MACE-MPA-0 (machine-learned potential) run on V3WCo4Ge4 [Pm] finished: formation energy = -0.24 eV per atom
r2SCAN+SOC run on tetragonal Al1 Pt6 Zr1 [P4/mmm] finished: formation energy = -0.90 eV per atom
r2SCAN run on Nb5W [Cmmm] finished: formation energy = -0.01 eV per atom
r2SCAN+rVV10 run on Sc2IBr3 [C2/m] finished: formation energy = -1.64 eV per atom
r2SCAN run on Mo9O26 [P2/c] finished: formation energy = -2.09 eV per atom [expt.: Mo9O26 (phase not stated): formation enthalpy = -6585.8 kJ/mol (298 K)]
r2SCAN run on orthorhombic Ge2 Nb1 [Fddd] finished: formation energy = -0.29 eV per atom [expt.: Ge2 Nb1 (hexagonal, P6222): formation enthalpy = -87.1 kJ/mol (298 K, derived from disproportionation temperature and thermodynamic data)]
SevenNet-l3i5 (machine-learned potential) run on tetragonal Cu4 Ni2 Y1 [I4/mmm] finished: formation energy = -0.17 eV per atom
PBEsol run on monoclinic Ce1 Cl1 O4 W1 [Pc] finished: formation energy = -2.59 eV per atom
HSE06 run on rhombohedral Al3 O7 Sb1 [R3m] finished: formation energy = -2.41 eV per atom
PBEsol run on monoclinic Cd1 Hg2 Te4 Zn1 [Pm] finished: formation energy = -0.25 eV per atom
r2SCAN+rVV10 run on Fr3NbTeS3 [R3m] finished: formation energy = -1.30 eV per atom
PBEsol run on BiGa2Al3As6 [P3m1] finished: formation energy = -0.23 eV per atom